Simulation summary

With MACE-MPA-0 (machine-learned potential), we obtain for hexagonal ZrCoZn (space group P-62m) a unit cell volume of 140.6 Å³, a number of formula units Z of 3 and a volume per atom of 15.62 Å³.
Calculations on tetragonal Ra3Ba2Zr3O11 (space group P4/mmm) with GGA-PBEsol yield a unit cell volume of 313.9 Å³, a number of atoms in the cell of 19 and a volume per atom of 16.52 Å³.
With r2SCAN+rVV10, we obtain for monoclinic CaLa5Bi6 (space group C2/m) a unit cell volume (24 atoms) of 865.2 Å³.
Calculations on tetragonal Sc2GaN3 (space group I4/mmm) with GGA-PBEsol yield a unit cell volume of 128.5 Å³ and a number of atoms in the cell of 12.